Calculated properties

Q: What does r²SCAN give for LaFeRuP2 in I-4m2, no. 119?
A: The D(E_F) is 0.71 per eV per atom.

Task: estimate the r²SCAN result for BaMg6In6 in Immm, no. 71.
Answer: D(E_F) 0.31 per eV per atom